Calculated properties

With r²SCAN with spin–orbit coupling, we obtain for n-type carriers in monazite-type ThSiO<sub>4</sub> (remark: The electrons are so heavy that they may hop rather than move in bands, which the calculation assumes) a Seebeck coefficient α for a doping density of 1e+18/cm³ at 900 K of -861 μV K⁻¹, a Seebeck coefficient α for a doping density of 1e+19/cm³ at 900 K of -662 μV K⁻¹, a Seebeck coefficient α for a doping density of 1e+20/cm³ at 900 K of -464 μV K⁻¹ and a Seebeck coefficient α for a doping density of 1e+21/cm³ at 900 K of -264 μV K⁻¹.

With r²SCAN with spin–orbit coupling, we obtain for n-type carriers in BiSeI (Pnma) (remark: The undoped crystal's own electrons and holes change the coefficient by 10 μV/K or more up to 10¹⁸ per cm³ at 900 K, and the second set's often at heavier doping and lower temperature too. Those values hang on the gap, and on giving electrons and holes the same relaxation time. r2SCAN usually makes a gap too narrow. HSE06 gives these bands a gap of 1.39 eV) a maximum power factor divided by relaxation time at 300 K of 12 ×10¹⁰ W/(m K² s), a maximum power factor divided by relaxation time at 600 K of 19 ×10¹⁰ W/(m K² s) and a maximum power factor divided by relaxation time at 900 K of 24 ×10¹⁰ W/(m K² s).

Calculations on a Sr substitutional on Ag (Sr<sub>Ag</sub>) in Ag<sub>2</sub>MgSnS<sub>4</sub> (P-42m) (in the growth regime where the defect forms most readily) with r²SCAN with HSE06 band edges (remark: further charges may be stable) yield a defect formation energy at the valence band maximum (q = +1) of 0.25 eV.

Calculations on scheelite-type CaMoO4 (I41/a) with revTPSS yield a heat of formation of -2.50 eV per atom. Experiment gives CaMoO4 (I41/a) a formation enthalpy of -1541.4 kJ/mol (single crystal, 298 K).

Calculations on Sc2FeAgC (P4/mmm) with r²SCAN yield a Drude plasma energy ħΩ_p of 3.05 eV, a square root of the mean-square Fermi velocity of 4.15 ×10⁵ m/s, a product of electrical resistivity ρ and carrier mean free path λ of 23.3 ×10⁻¹⁶ Ω m², a lowest plasma frequency ω<sub>p</sub> of 2.91 eV, a largest intraband plasma frequency of 3.32 eV and a ρλ along the most favorable axis of 20.6 ×10⁻¹⁶ Ω m².

Calculations on C<sub>10</sub>H<sub>13</sub>CuN<sub>3</sub>O<sub>6</sub> (P-1) with r²SCAN+rVV10 yield a volume per atom of 8.8 Å³/atom.

With r²SCAN+rVV10, we obtain for a film of Pm-3m SrMg (111) on P6<sub>3</sub>/mmc Ti<sub>2</sub>AlN (0001) a work per unit area to separate the interface into two free surfaces of 2.38 J m⁻², a minimum interfacial distance of 2.91 angstrom and a work function difference (SrMg minus Ti<sub>2</sub>AlN) of -1.89 eV.

Calculations on AgVAsO<sub>6</sub> (C2/c) (T/K = 600) with r²SCAN yield a grain-interior phonon thermal conductivity parallel to a at 100 nm grain size of 3.4 W m⁻¹ K⁻¹, a single-grain lattice thermal conductivity κ<sub>l</sub> (b axis, 100 nm grain) of 2.9 W m⁻¹ K⁻¹ and a lattice thermal conductivity along the c axis within a single 100 nm grain of 1.7 W m⁻¹ K⁻¹.

With r²SCAN+rVV10, we obtain for Cs<sub>2</sub>TlAlAs<sub>2</sub> (Ibam) an avg. Bader charge (Cs) of 0.70 e, an avg. Bader charge (Tl) of 0.23 e, an avg. Bader charge (Al) of 1.90 e and an avg. Bader charge (As) of -1.77 e.

Calculations on a defect pair of the H interstitial and a N substitutional on O (H<sub>i</sub>–N<sub>O</sub>) in anatase TiO<sub>2</sub> with HSE yield a metastable charge-state transition level (4+/5+) referenced to the VBM of 2.23 eV, a metastable charge-state transition level (4+/5+) under the CBM of 1.42 eV, a metastable charge-state transition level (3+/4+) referenced to the VBM of 1.89 eV, a metastable charge-state transition level (3+/4+) under the CBM of 1.76 eV, a metastable charge-state transition level (2+/3+) referenced to the VBM of 1.75 eV and a metastable charge-state transition level (2+/3+) under the CBM of 1.90 eV.

With r²SCAN+rVV10, we obtain for Ra<sub>2</sub>MgP<sub>2</sub> (Cmc2<sub>1</sub>) an energy spacing of the two uppermost valence bands of 0.15 eV.

With r²SCAN, we obtain for Y<sub>2</sub>Co<sub>2</sub>Te (P6<sub>3</sub>/mmc) a density of states at the Fermi energy including spin-orbit interaction of 0.36 per eV per atom.